Simulation summary

Formula & Symmetry & Theory & Result \\
\hline
cubic CdRhNiPb & F$\bar{4}$3m, #216 & SevenNet-0 (machine-learned potential) & volume of the unit cell 277.0 Å³; number of formula units Z 4 \\
rhombohedral Ti$_{2}$B$_{2}$C & R$\bar{3}$m, #166 & DFT-PBE & volume of the unit cell (hexagonal axes) 138.3 Å³; number of atoms in the cell 15 \\
orthorhombic InBi & Immm, #71 & MACE-MPA-0 (machine-learned potential) & volume of the unit cell (4 atoms) 122.4 Å³ \\
hexagonal Mn$_{5}$Pt & P$\bar{6}$2m, #189 & OFR2 & volume of the unit cell 66.73 Å³; number of formula units Z 1; volume per atom 11.12 Å³ \\